r2SCAN predicts that the (110) tetragonal perovskite PbVO₃ surface has a γ_surf of 0.74 J/m^2. r2SCAN predicts that the (310) surface of Y3InC (Pm-3m) has a γ_surf of 1.52 J/m^2. MACE-MPA-0 (machine-learned potential) gives the (100) surface of Zr2Ni2Sb (P4/mbm) (10.2 Å film) a γ_surf of 1.55 J/m^2. r2SCAN predicts that the (110) Li₂PdAg surface (Fm3̄m, no. 225) has a γ_surf of 0.85 J/m^2.